[r²SCAN] BeWSiC₂ (#156): unit cell volume (5 atoms) = 50.70 Å³
[r²SCAN] ZnCu (#129): cell volume (Z = 4) = 100.2 Å³
[PBE] Zn₃Sn₃As₄ (#111) (remark: doubtful: it relaxed to a cell whose proportions differ from the given one's by over 8%): unit-cell volume = 265.7 Å³, number of atoms in the cell = 10
[MACE-MPA-0 (machine-learned potential)] CdAu₃ (#221): cell volume V (4 atoms) = 74.54 Å³, volume per atom = 18.64 Å³
[r²SCAN] Cr₃MgS₄ (#15): cell volume V = 541.4 Å³, number of atoms in the cell = 32
[PBEsol] hexagonal La2O3 (P-3m1): unit cell volume = 79.81 Å³, number of atoms in the cell = 5
[MACE-MPA-0 (machine-learned potential)] CuScSe₂ (#156): volume of the conventional unit cell = 85.69 Å³, number of atoms in the cell = 4
[r2SCAN+D4] zabuyelite (Li₂CO₃): unit cell volume (24 atoms) = 228.5 Å³
[MACE-MPA-0 (machine-learned potential)] Zn6S5Se (R3): unit cell volume (hexagonal axes, Z = 3) = 750.4 Å³
[revPBE] AlScGaInO₆ (#8): cell volume V = 250.1 Å³, number of formula units Z = 2
[r2SCAN+rVV10] C₃Sb₅As (#35): cell volume (Z = 4) = 783.4 Å³
[PBE] Be₃SbBi (#25): cell volume V = 99.57 Å³, number of formula units Z = 1
[PBE] FeBa₃Sb₃ (#64): conventional cell volume (Z = 8) = 2143 Å³
[PBEsol] hexagonal diamond Si: conventional cell volume = 80.07 Å³, number of atoms in the cell = 4
[HSE06] CrLiK₂F₆ (#123): cell volume (10 atoms) = 132.8 Å³
[rev-vdW-DF2] BaSi2 (P6/mmm): unit cell volume = 75.68 Å³, number of atoms in the cell = 3, volume per atom = 25.23 Å³
[HSE06] Zn₄MgO₅ (#156): cell volume V = 238.4 Å³, number of formula units Z = 2, volume per atom = 11.92 Å³
[HSE06] Al₃Ru₂Ti (#6): unit cell volume = 87.80 Å³, number of formula units Z = 1
[r2SCAN+rVV10] SrRbF₃ (#161): cell volume V (hexagonal axes) = 598.8 Å³, number of atoms in the cell = 30
[OFR2] RhMo (#123): unit cell volume = 28.66 Å³, number of atoms in the cell = 2
[MACE-MPA-0 (machine-learned potential)] Ta2VN3 (P3): unit cell volume (Z = 2) = 128.7 Å³
[PBEsol+D3] LaBi (P4/mmm): unit cell volume (Z = 1) = 60.03 Å³
[PET-OMAD-S (machine-learned potential)] In₅NP₂As₂ (#160): cell volume (hexagonal axes, 30 atoms) = 731.8 Å³
[r2SCAN+rVV10] CaGeSe₂ (#6): unit-cell volume (4 atoms) = 99.88 Å³